Calculated properties

At the r²SCAN+SOC level, holes in beta-GaSe (P63/mmc) shows a S (300 K, doping 1e+18 cm⁻³) of 434 uV/K, a S (300 K, doping 1e+19 cm⁻³) of 242 uV/K and a S (300 K, doping 1e+20 cm⁻³) of 86 uV/K.
According to r2SCAN, tetragonal MoNa3O4Cl (P4/nmm) has an average Bader charge of Na of 0.89 e, an average Bader charge of Mo of 2.70 e, an average Bader charge of O of -1.13 e and an average Bader charge of Cl of -0.86 e.
At the r²SCAN shifted to the HSE06 gap level, rhombohedral Pb8ZnB6O18 (R-3) shows a n∞ of 2.03, an electronic dielectric constant of 4.12, a refractive index at 589 nm of 2.09, a Δn(λ → ∞) of 0.076, a birefringence value (Δn) at λ = 589 nm of 0.088 and an Abbe number of 24.
At the PBEsol+DMFT level, tetragonal Co8Ir (I4/mmm) (external pressure of 12 GPa) shows a largest persistent d-electron local moment in the paramagnet of 0.498 μB, a largest equal-time local magnetic moment of any d shell of 1.549 μB and a mass enhancement factor of 1.774.
According to r2SCAN, orthorhombic AgTmSe2 (P212121) (300 K) has a heat-carrier mean free path (median) of 27 nm, a thermal-conductivity-weighted median phonon group velocity of 1.6 km/s and a median lifetime of heat-carrying phonons of 17 ps.
According to rVV10, triclinic C4H12Br6O4Ta2 (P-1) (external pressure of 1.5 GPa) has a softest optical mode frequency at q = 0 (negative if unstable) of 32.22 1/cm.
According to r²SCAN+rVV10, C4H24B2MgN4 (P21212) has a hole effective mass along the b axis of 1.8 m_e, a mh* along a of 4.3 m_e and a hole effective mass along the c axis of 9.5 m_e.
At the r²SCAN shifted to the HSE06 gap level, trigonal K3YP2O8 (P-3m1) shows a n∞ of 1.61, an electronic dielectric constant of 2.58, a refractive index at 589 nm of 1.62, a Δn(λ → ∞) of 0.004, a birefringence value (Δn) at λ = 589 nm of 0.004 and an Abbe number of 66.
At the r²SCAN+rVV10 with HSE06 band edges level, Pb(111) on LaAlO3(11−20) (rhombohedral perovskite structure) shows an electron injection barrier of 1.49 eV.
According to r²SCAN+U, orthorhombic VRbOF3 (Pbam) has an incompressibility of 35 GPa.
At the r2SCAN level, the zirconium carbide/germanium(111) metal-semiconductor junction shows an energy per unit interface area of 0.58 J/m^2.
At the r²SCAN+rVV10 level, tetragonal lutetium oxybromide (LuOBr) (P4/nmm) shows an exfoliation energy per unit area of 17.7 meV/Å^2, an exfoliation energy of 41 meV per atom, a single-layer ionization energy (IE) of 7.51 eV, an electron affinity of the monolayer of 2.48 eV and a monolayer thickness between outermost atomic centers of 5.52 Å.
According to r²SCAN+rVV10, monoclinic C9H10ClNO3 (Cc) has a C 2p PDOS per atom integrated over occupied states of 2.6, a VBM-referenced center of mass of the occupied C 2p partial DOS of -4.40 eV, a H 1s PDOS per atom integrated over occupied states of 0.6, a VBM-referenced center of mass of the occupied H 1s partial DOS of -5.82 eV, an O 2p PDOS per atom integrated over occupied states of 4.7 and a VBM-referenced center of mass of the occupied O 2p partial DOS of -3.57 eV.
According to r²SCAN+rVV10, Rb3SnSb3 (Cm) has a Sb 5s PDOS per atom integrated over occupied states of 1.7, an EF-referenced center of mass of the occupied Sb 5s partial DOS of -9.32 eV, a Sb 5p PDOS per atom integrated over occupied states of 3.8 and an EF-referenced center of mass of the occupied Sb 5p partial DOS of -2.48 eV.
At the r2SCAN level, tetragonal MoTa2Hf (P4/mmm) shows a PDOS(EF) of hafnium 5d orbitals per eV per atom of Hf of 1.07, a PDOS(EF) of tantalum 5d orbitals per eV per atom of Ta of 1.07 and a PDOS(EF) of molybdenum 4d orbitals per eV per atom of Mo of 0.82.
At the r2SCAN level, NiP3 (Im-3) shows a mass per unit volume of 4.25 g cm⁻³, an energy above the convex hull of competing phases of -6 meV per atom, a cohesive energy Ec of 4.04 eV atom⁻¹ and a density of states at the Fermi level of 0.48 per eV per atom. Measurements on it find a density of 4.16 g/cm³ (pycnometry).
According to r²SCAN with HSE06 band edges, a P dopant on a N site in α-germanium nitride (on the 6c site with fractional coordinates (0.0, 0.68, 0.04)) (remark: further charges may be stable) has a luminescence band width at 300 K for capture of an electron by the defect with charge +2 of 0.82 eV.
According to r²SCAN+U+rVV10, trigonal IrNiCl6 (P-31c) has a nearest-neighbour Ir–Cl distance of 2.32 Å and a nearest-neighbour Ni–Cl distance of 2.39 Å.
According to HSE06, Cs2Zn2F7 (Cmmm) has a largest unsigned sphere-projected magnetic moment among zinc sites of 0.16 μB and a largest unsigned sphere-projected magnetic moment among fluorine sites of 0.15 μB.
According to r2SCAN, trigonal In2AuNi (P-3m1) has a volume of 19.7 Å³/atom.
At the r²SCAN+U+rVV10 level, trigonal MnTlNaBr6 (P312) shows a maximum local spin magnetic moment μ_spin within a sphere of 4.53 μB.
According to GW (G0W0 from r²SCAN), tetragonal BeSiP2 (P-4m2) has a calculated band-gap energy of 1.97 eV.
According to r²SCAN+rVV10, LaGa2(10-12) deposited on Cu2ZnSiTe4(001) (remark: this method failed a lab check: work of separation) has a work of separation (WoS) of 1.72 J/m^2.
According to mBEEF, an In dopant on a Sn site (site 2 of 3) in monoclinic Sn6Pd6Ca (C2/m) (1 of 12 replaced) (remark: doubtful: it includes the strain energy of another functional's geometry) has a substitution energy of -0.10 eV.